crystal  space group  system  theory  remark  result
cubic copper diselenide  Pa-3, #205  -  r2SCAN meta-GGA  -  energy of the highest-frequency phonon mode 34 meV
rhombohedral SrCu  R-3m, #166  -  PBEsol+D3(BJ)  -  mean density of states in a window of roughly ±0.2 eV centred on EF 0.565 states/eV per atom; avg. Fermi velocity vF 4.894 10⁵ m/s
amorphous Ta52Ge48 oxide  -  -  r²SCAN+rVV10  a learned potential made the glass  high-frequency dielectric constant ε∞ 3.55; total static dielectric constant 12.1
orthorhombic Ag14InSb  Amm2, #38  -  r2SCAN meta-GGA  -  average volume per atom 18.2 Å3/atom
tetragonal La2ZrRh4Ge3  P-4m2, #115  -  r2SCAN meta-GGA  -  CIELAB lightness L* 74; a* 0.00; b* coordinate in CIELAB colour space 3; C* value in CIELAB color space 3
rhombohedral CdZnTe2  R3m, #160  +2.25% shear strain between [1-100] and [0001]  GGA-PBEsol  -  min. optical phonon freq. at Γ (imag. as negative) 32.55 cm^-1
cubic Cs2PbHgCl6  Fm-3m, #225  -  HSE06 hybrid DFT  -  lattice parameter a 11.03 angstrom; calculated density 4.390 g cm⁻³; average nearest-neighbor distance ⟨dNN⟩ 2.936 angstrom; minimum distance from Cl to its nearest neighbors 2.674 angstrom; longest Cl–X distance (X = first-shell neighbor) 2.840 angstrom
MnS2  C2/m  -  r²SCAN+rVV10  -  electric field gradient (EFG) Vzz at manganese nuclei -0.55 ×10²¹ V/m²; asymmetry parameter of the electric field gradient at Mn 0.89; absolute value of the nuclear quadrupole coupling constant of manganese 4.38 MHz; position of the highest-frequency peak in the manganese NQR spectrum 1.18 MHz; electric field gradient (EFG) Vzz at sulfur nuclei -2.64 ×10²¹ V/m²; asymmetry parameter of the electric field gradient at S 0.05